| Compound | Symmetry | Functional | Conventional cell volume [Å³] | Number of formula units Z | Volume per atom [Å³] |
|---|---|---|---|---|---|
| Hf4Zr3N8 | C2/m, #12 | DFT-r2SCAN | 371.4 | 2 | 12.38 |
| rutile HfO2 | P42/mnm | DFT-PBE | 76.46 | 2 | 12.74 |